- HfWCN [P3m1]: DFT (PBEsol) Debye temperature Θ_D from the average sound velocity 542.7 K
- ordered Mg0.5Zn0.5Se [P3m1], V_Zn^0 defect (site 1 of 3), periodic cell with 36 atoms: PBEsol+D3(BJ) (remark: doubtful: the moment doesn't fit the electron count, so bands are partly filled on this k-mesh) total spin magnetic moment of the cell 1.826 Bohr magnetons, largest local spin magnetic moment μ_spin 0.204 Bohr magnetons
- silver bismuth telluride (AgBiTe2) [R-3m]: DFT (PBEsol) calculated E_gap 0.0 eV [measured: AgBiTe2 (rocksalt (B1), Fm-3m): band gap 0.3 eV]
- Ca2La7Cu2Sb9 [P-3]: DFT (PBE) density 5.91 g/cc, decomposition energy (negative if stable) 22 meV per atom, cohesive energy per atom 4.31 eV/atom, electronic DOS g(E_F) 0.14 per eV per atom
- Pb2ZnSTe2 [P-3m1]: PET-OMAD-S (machine-learned potential) (remark: without LO-TO splitting) maximum zone-center phonon frequency (no LO-TO splitting) 220 cm⁻¹
- B2 cobalt aluminide [Pm-3m], (001) plane strained biaxially by -0.5%: DFT (PBEsol) ρ(300 K) 4 μΩ·cm [measured: unstrained CoAl (Pm-3m): resistivity 16.6 μΩ cm]
- ordered Mg0.5Cd0.5O2H2 [P-3m1]: r2SCAN+rVV10 calculated E_gap 3.1 eV
- Ba2CrTaO6 [Fm-3m]: r2SCAN+U magnetization 0.00 T, magnetic energy difference ΔE = E_other − E_FM (lowest-energy other order) -17.3 meV per magnetic atom
- Co5NiPt2 [P4/mmm]: DFT (r2SCAN) density 12.76 g/cc, decomposition energy (negative if stable) 34 meV per atom, cohesive energy per atom 5.03 eV/atom, electronic DOS g(E_F) 0.90 per eV per atom
- SrLaAlSnO6 [R3]: hybrid DFT (HSE06) average volume per atom 12 Å^3/atom
- ordered Zr0.25Ti0.5Hf0.25N [P4mm]: DFT (PBE) average volume per atom 11 Å^3/atom
- TaAl2 [P6/mmm]: DFT (r2SCAN) formation energy per atom -0.2 eV/atom
- Tm2Pt4CdIn [P4/mmm]: DFT (PBE) bulk elastic modulus 126 GPa
- manganese phosphorus trisulfide (MnPS3) [C2/m], freestanding sheet, layer count 2: rev-vdW-DF2 (remark: not the ground state) cleavage energy 0.3 J/m^2
- Sn3NBr3 [P-6]: hybrid DFT (HSE06) calculated E_gap 2.9 eV
- Cs2LiInBi2 [Ibam]: DFT (PBE) average volume per atom 41 Å^3/atom